GFN1-xTB (tight binding) gives AlGa3O6 (R3) a unit cell volume (hexagonal axes) of 309.9 Å³, a number of formula units Z of 3 and a volume per atom of 10.33 Å³.

PET-OMAD-S (machine-learned potential) gives CaSn2Bi2 (No. 166) a unit-cell volume (hexagonal axes) of 473.2 Å³, a number of atoms in the cell of 15 and a volume per atom of 31.55 Å³.

DFT-r2SCAN predicts that Ba3(SeO3)2Br2 (No. 15) has a unit-cell volume of 1158 Å³, a number of atoms in the cell of 52 and a volume per atom of 22.27 Å³.

DFT-HSE06 gives Cu6SnWSe7S (No. 160) a cell volume V (hexagonal axes, Z = 3) of 1080 Å³.

DFT-r2SCAN predicts that Tc3FeAl8 (P4/mmm) has a unit-cell volume (12 atoms) of 167.9 Å³ and a volume per atom of 13.99 Å³.

DFT-PBEsol predicts that In2Al2BP5 (No. 8) has a conventional cell volume (Z = 2) of 401.7 Å³.

PW91 gives YAlIn2N4 (No. 166) a unit cell volume (hexagonal axes, Z = 3) of 299.8 Å³.

DFT-PBEsol gives strontium hexafluoroplumbate (SrPbF6) (No. 148) (remark: doubtful) a cell volume V (hexagonal axes) of 514.9 Å³ and a number of atoms in the cell of 24.